Computed values

Compound & Space group & Theory & Result \\
\hline
La₃PtCu₂In₃ & P-62m, No. 189 & r²SCAN & ε″ (interband, 0.5 eV) 63; ε″ (interband, 0.75 eV) 36; ε″ (interband, 1 eV) 33; ε″ (interband, 1.25 eV) 23; ε″ (interband, 1.5 eV) 23; ε″ (interband, 2 eV) 22 \\
Ca2Pd4CuSb3 & P-4m2 & r²SCAN & ε″ (interband, 3 eV) 7.5; ε″ (interband, 5 eV) 6.1 \\
RhIrAl₄ & C2/m, No. 12 & r²SCAN & ε″ (interband, 0.5 eV) 1.4; ε″ (interband, 0.75 eV) 0.89; ε″ (interband, 1 eV) 1.9; ε″ (interband, 1.25 eV) 3.1; ε″ (interband, 1.5 eV) 6.2; ε″ (interband, 2 eV) 12 \\
TaMo2Se6 & C2/m & r2SCAN+rVV10 & ε″ (interband, 0.5 eV) 23; ε″ (interband, 0.75 eV) 21; ε″ (interband, 1 eV) 13; ε″ (interband, 1.25 eV) 7.2; ε″ (interband, 1.5 eV) 7.0; ε″ (interband, 2 eV) 8.1 \\
SrIrZnSn & R3m & r²SCAN & ε″ (interband, 0.5 eV) 5.6; ε″ (interband, 0.75 eV) 18; ε″ (interband, 1 eV) 53; ε″ (interband, 1.25 eV) 44; ε″ (interband, 1.5 eV) 26; ε″ (interband, 2 eV) 10 \\
TiRhIrCu & Pmmm, No. 47 & r²SCAN & ε″ (interband, 3 eV) 27; ε″ (interband, 5 eV) 8.1 \\
RhIr₂Zn & C2/m, No. 12 & r²SCAN & ε″ (interband, 0.5 eV) 127; ε″ (interband, 0.75 eV) 92; ε″ (interband, 1 eV) 65; ε″ (interband, 1.25 eV) 58; ε″ (interband, 1.5 eV) 50; ε″ (interband, 2 eV) 29 \\
Sc₃Au₂Ga₄ & C2/m, No. 12 & r²SCAN & ε″ (interband, 3 eV) 15; ε″ (interband, 5 eV) 11 \\